Computed values

## Pm-3m Sc3InN(110) on Cmcm YBO3(100)
r2SCAN+rVV10 results
d_min (film–substrate): 2.02 Å
interfacial dipole: 0.71 eV

## Ti2InGa intermetallic (P4/mmm), point defect W_Ti, 1 in 16
HSE06 results
DOS within ~0.4 eV of EF: 0.445 states/eV per atom

## CaTi2O4-type MgCr2O4
r2SCAN+U results
RMS atomic displacement (O, a axis, 298 K): 0.065 Å
square root of the b-axis mean-square displacement of O at 298 K: 0.064 Å
rms vibrational amplitude of oxygen in the c direction at 298 K: 0.071 Å

## K3Sm(BO3)2 (Pnma)
r2SCAN shifted to the HSE06 gap results
remark: 4f levels left out
threshold energy for direct absorption of 1 per micrometer: 6.29 eV
theoretical blueshift of the absorption onset from the bandgap: 1.14 eV
threshold energy for direct absorption of 10 per micrometer: 7.03 eV
α at 589 nm (direct transitions only): 0.00 per μm
photovoltaic efficiency limit of a 0.5 μm film from direct optical transitions: 0.0 %

## Ti3Ru4Sb (R-3m)
SevenNet-0 (machine-learned potential) results
incompressibility: 206 GPa

## Cu12Nb3SbTe16 (R3m), no spin
HSEsol results
density: 6.42 g/cm³

## Al5As3S3 (Pmm2), point defect As_i
r2SCAN with HSE06 band edges results
ZPL (h⁺ capture at q = 0): 1.36 eV
relaxation energy E_rel (hole capture, initial charge 0): 1.21 eV
average phonon energy for hole capture in charge state 0: 17 meV
lower bound on the HR factor for hole capture at charge 0: 70.0
classical NMP hole-capture barrier (initial charge state 0): 0.00 eV

## Ba2Au4Sn2SeS5Te2 (P1)
PBEsol results
mean atomic volume: 28 A^3/atom